A (111) slab of Na<sub>2</sub>CdCl<sub>4</sub> in Pbam, no. 55 (Cl-terminated, with Cl and Na beneath) was studied in DFT-r2SCAN, where its computed surface bandgap E<sub>g</sub> equals 4.39 eV. Within DFT-r2SCAN, the (21-30) surface of Al5C3N in P63mc (ending in Al3CN over Al4C4) is found to have a computed surface bandgap E<sub>g</sub> of 1.15 eV. A (011) slab of Ba<sub>2</sub>Nd<sub>2</sub>Co<sub>4</sub>O<sub>11</sub> in Pmmm, no. 47 (terminated by a half-occupied layer of O, with O beneath) was studied in DFT-r2SCAN (remark: 4f levels left out), where its computed surface bandgap E<sub>g</sub> equals 0.26 eV. Within DFT-r2SCAN, a (20-1) slab of In<sub>2</sub>F<sub>3</sub> in C2/m, no. 12 (F-terminated, with In beneath) is found to have a computed surface bandgap E<sub>g</sub> of 1.28 eV.